Compound; Space group; Case; Theory; Remark; Result
Lu2CuO4; Cmce; -; r2SCAN; -; net magnetic moment 0.00 μB/atom
delafossite AgInO2; R-3m; -; PBEsol; -; "lowest optical phonon at the zone centre (negative if imaginary) 84.17 cm⁻¹; lattice thermal conductivity across the c axis at 300 K 15.18 W/(m K)"
CrVF₅; C2/c; -; r2SCAN+rVV10; -; volume 12.7 Å³/atom
copper(II) sulphide; Pm3̄m; -; PBE; -; computed band gap 0.00 eV
lithium zinc nitride; F4̄3m; -; r2SCAN; -; "holes' distance to the next band at their edge 0.00 eV; holes' least distance to the next band, among the states near their edge 0.00 eV; distance from the electrons' edge to the other spin's 0.00 eV; distance from the holes' edge to the other spin's 0.00 eV; mean mass of the heavier carrier 0.87 mₑ"
RbTiF₅; P6₃/m; -; r2SCAN+U; -; net magnetic moment 0.00 μB/atom
BiClF₂; P3̄m1; -; r2SCAN+rVV10; -; "density 5.92 g/cm³; cohesive energy 3.52 eV/atom"
niobium(IV) selenide; -; sheet; PBE+D3(BJ); -; density of states within about 0.2 eV of the Fermi level 0.885 states/eV per atom
Cd₇Se₆Cl₂; Pm; -; r2SCAN+rVV10; -; "density-of-states mass of the electrons 0.17 mₑ; electron mass in the lightest direction 0.16 mₑ; electron mass in the heaviest direction 0.19 mₑ; electrons' distance to the next band at their edge 1.79 eV; density-of-states mass of the holes 2.54 mₑ; hole mass in the lightest direction 0.32 mₑ"
Ba₄Ti₅P₂O₉; P4/mmm; -; a learned potential, on a structure that the potential relaxed and DFT didn't; -; "volume by a learned potential, on a structure that it relaxed and DFT didn't 14.69 Å³ per atom; formation energy by a learned potential, on a structure that it relaxed and DFT didn't -2.854 eV per atom; energy above rivals by a learned potential, on a structure that it relaxed and DFT didn't 27 meV per atom"
Pt2CuSi; Fm-3m; -; r2SCAN; -; formation energy -0.37 eV/atom
rock-salt zirconium(III) nitride; Fm3̄m; (001) in-plane biaxial strain of -3%, no out-of-plane cell relaxation; CHGNet 0.3.0 (machine-learned potential); -; "energy relative to the unstrained cell 34.03 meV/atom; mean in-plane stress, positive in tension -16.59 GPa"
Ba2TiSnO6; P4/mmm; -; PBEsol; doubtful; hole mass (harmonic mean over directions) 1.082 m_e
metallic silver; -; -; PBE; -; density of states within about 0.4 eV of the Fermi level 0.290 states/eV per atom
GaSCl; Pmn2₁; -; r2SCAN+rVV10; -; formation energy -1.06 eV/atom
Cu3NbSe2S2; Cmm2; -; r2SCAN+rVV10; -; formation energy -0.64 eV/atom